First-principles data

compound & symmetry & method & result \\
\hline
NiPd2Sn & P4/mmm & LDA & cell volume V 57.21 Å³; number of formula units Z 1; volume per atom 14.30 Å³ \\
Ti4Pt3CoSi8 & Pm & PET-OMat-S (machine-learned potential) & volume of the conventional unit cell 244.7 Å³; number of atoms in the cell 16 \\
LiZrRhPb & F-43m, #216 & rVV10 & unit-cell volume 288.9 Å³; number of atoms in the cell 16; volume per atom 18.06 Å³ \\
ordered In$_{0.5}$Al$_{0.5}$S & C2/c, #15 & HSE06 & unit-cell volume 411.6 Å³; number of atoms in the cell 16 \\
CsCo$_2$S$_3$ & Cmcm, #63 & r²SCAN & conventional cell volume (Z = 4) 609.8 Å³; volume per atom 25.41 Å³ \\
Ag3Zn & I4/mmm & r2SCAN+SOC & cell volume 131.6 Å³; number of formula units Z 2; volume per atom 16.45 Å³ \\
alpha-Si3N4 & P31c & r²SCAN & cell volume V (Z = 4) 292.6 Å³ \\
Ti$_5$Mg$_2$ & C2/m, #12 & PET-OMat-S (machine-learned potential) & volume of the unit cell (14 atoms) 254.8 Å³; volume per atom 18.20 Å³ \\
Mn2Pd4GaSb & R-3m & r²SCAN & volume of the unit cell (hexagonal axes) 376.1 Å³; number of formula units Z 3; volume per atom 15.67 Å³ \\
Ta$_2$Ti$_5$WMo$_4$ & I4/mmm, #139 & MACE-MPA-0 (machine-learned potential) & conventional cell volume 396.4 Å³; number of formula units Z 2 \\
Rb$_3$TaSe$_4$ & I-43m, #217 & r²SCAN & unit cell volume 582.2 Å³; number of atoms in the cell 16; volume per atom 36.39 Å³ \\
tetragonal Zn4SSeTe2 & I-42m & LDA & volume of the unit cell 386.0 Å³; number of formula units Z 2 \\